Calculated properties

Task: estimate the r2SCAN result for monoclinic O12Rb5ReW2 (P2_1/m, #11).
Answer: net moment per formula unit 0.00 μB

Task: estimate the r2SCAN result for VPd3 (Fmmm) (remark: another spin order may be lower).
Answer: net moment per formula unit 1.26 μB

Task: estimate the r2SCAN+rVV10 result for monoclinic CuTa2Te4 (P2_1/m, #11).
Answer: net moment per formula unit 0.00 μB

Q: What does r2SCAN give for Cd4OF6 (P-42m)?
A: The net moment per formula unit is 0.00 μB.

Q: What does r2SCAN+rVV10 give for orthorhombic AlCu2La2 (Immm, #71)?
A: The net moment per formula unit is 0.00 μB.

Task: estimate the r2SCAN result for monoclinic LaLiO2 (P2_1/c, #14).
Answer: net moment per formula unit 0.00 μB

Task: estimate the r2SCAN+rVV10 result for VSnS4 (P3m1) (remark: another spin order may be lower).
Answer: net moment per formula unit 1.00 μB

Q: What does HSE06 give for orthorhombic La2MnO6Sr (Cmcm, #63)?
A: The net moment per formula unit is 0.00 μB.

Task: estimate the r2SCAN result for trigonal AgBe3S5Sc (P3m1, #156).
Answer: net moment per formula unit 0.00 μB

Task: estimate the r2SCAN result for Chevrel-phase Mo6S8Y (R-3, #148).
Answer: net moment per formula unit 0.00 μB

Task: estimate the r2SCAN result for triclinic Cu2O15V6 (P-1, #2) (remark: the magnetic order is undecided).
Answer: net moment per formula unit 0.61 μB

Q: What does AM05 give for tetragonal HfO6Pb2Ru (I4mm, #107) (remark: another spin order may be lower)?
A: The net moment per formula unit is 2.02 μB.